compound & symmetry & functional & result \\
\hline
monoclinic Mn₃Al₄Si₂ & #5 & DFT-PBE & unit cell volume 454.3 Å³; number of formula units Z 4 \\
aluminum & - & DFT-PBEsol & conventional cell volume 64.95 Å³; number of atoms in the cell 4 \\
orthorhombic La₃CuO & #63 & DFT (r2SCAN) & conventional cell volume 487.2 Å³; number of formula units Z 4; volume per atom 24.36 Å³ \\
tetragonal Mg₂Rh₅B₃ & #127 & DFT (r2SCAN) & volume of the conventional unit cell (Z = 2) 233.0 Å³ \\
rhombohedral Ga₃ScO₆ & #148 & GFN1-xTB (tight binding) & cell volume V (hexagonal axes, 60 atoms) 611.6 Å³; volume per atom 10.19 Å³ \\
orthorhombic MnSI & #59 & r2SCAN+rVV10 & unit cell volume (6 atoms) 157.4 Å³ \\
cubic palladium disulfide & - & DFT-PBE & unit-cell volume (12 atoms) 211.3 Å³ \\
HfPdCo & I4mm & PET-OMat-S (machine-learned potential) & cell volume V (6 atoms) 94.38 Å³ \\
Mg2Cd2S3Se & R3m & hybrid DFT (HSE06) & cell volume V (hexagonal axes) 598.4 Å³; number of formula units Z 3 \\
orthorhombic Y₃ScIn₂N₆ & #47 & PET-OMAD-S (machine-learned potential) & unit-cell volume (12 atoms) 159.6 Å³ \\
tetragonal Ti₃Mo₂Cu & #123 & PET-OMat-S (machine-learned potential) & volume of the unit cell 93.10 Å³; number of atoms in the cell 6 \\
rhombohedral Cs₆OCl₄ & #167 & DFT-PBE & unit cell volume (hexagonal axes) 2692 Å³; number of atoms in the cell 66 \\
trigonal dichromium nitride & #162 & revPBE+D3 & cell volume V 84.87 Å³; number of atoms in the cell 9 \\
Ca2PI & P-3m1 & vdW-DF-cx & unit-cell volume 118.6 Å³; number of formula units Z 1 \\
Zr2SSe2Te & Pm & PBE+D3(BJ) & volume of the conventional unit cell 150.0 Å³; number of formula units Z 1 \\
rhombohedral BeZn₄S₃Se₂ & #160 & MACE-MPA-0 (machine-learned potential) & unit cell volume (hexagonal axes) 613.2 Å³; number of formula units Z 3 \\
hexagonal Zr₂SiN₄ & #194 & DFT (r2SCAN) & unit-cell volume (14 atoms) 155.7 Å³ \\
KLiTa2O6 & R3 & MACE-MPA-0 (machine-learned potential) & cell volume (hexagonal axes) 385.6 Å³; number of formula units Z 3 \\
scheelite-type LuVO4 & I41/a & PBEsol+U & unit-cell volume 270.6 Å³; number of atoms in the cell 24 \\
NiAs-type scandium monotelluride & - & DFT (r2SCAN) & unit cell volume (4 atoms) 102.8 Å³ \\
tetragonal BaCu₂S₂ & #139 & DFT-PBE & volume of the conventional unit cell 193.5 Å³; number of formula units Z 2 \\
BeMoO4 & Pm-3n & DFT (r2SCAN) & unit-cell volume (36 atoms) 833.4 Å³ \\
orthorhombic TlCa₂SbSe₄ & #65 & rev-vdW-DF2 & unit-cell volume (Z = 2) 434.9 Å³; volume per atom 27.18 Å³ \\
monoclinic RbPaVO₅ & #15 & DFT (r2SCAN) & volume of the conventional unit cell (Z = 4) 548.8 Å³ \\
CaNi3CuB & P6/mmm & SevenNet-0 (machine-learned potential) & unit cell volume 155.5 Å³; number of atoms in the cell 12 \\
RuSi & Fm-3m & PET-OMAD-S (machine-learned potential) & cell volume V 111.8 Å³; number of atoms in the cell 8; volume per atom 13.97 Å³ \\
monoclinic NbWSe₄ & #12 & PBE+D3(BJ) & unit-cell volume (Z = 4) 488.6 Å³ \\
orthorhombic Ti₂SiSn & #47 & DFT-PBEsol & conventional cell volume (4 atoms) 66.53 Å³ \\
rhombohedral Co₄GeSi₃ & #146 & PET-OMat-S (machine-learned potential) & unit cell volume (hexagonal axes) 270.2 Å³; number of formula units Z 3 \\
orthorhombic DyAuGa & #62 & DFT-PBE & unit cell volume (12 atoms) 250.6 Å³ \\
orthorhombic Nb₃WMo₈ & #71 & DFT (r2SCAN) & unit cell volume (Z = 2) 388.3 Å³ \\
rhombohedral Ti₅Mn₂Pd₃ & #166 & DFT (r2SCAN) & unit cell volume (hexagonal axes) 458.1 Å³; number of atoms in the cell 30 \\